{"formula": "Ca2Mn3Sb2O12", "sg": "R3", "xc": "DFT-r2SCAN", "enthalpy of formation [eV atom⁻¹]": -2.2}
{"formula": "tetragonal TiGeSb", "sg": "P4/nmm", "xc": "r2SCAN+rVV10", "enthalpy of formation [eV atom⁻¹]": -0.5}